First-principles data

crystal  space group  functional  result
Pt₅Rh₂Al₇  Cmmm  GGA-PBEsol  unit cell volume (Z = 2) 393.1 Å³
MgCdZn2Te4  P3m1  GGA-PBEsol  cell volume V 246.3 Å³; number of formula units Z 1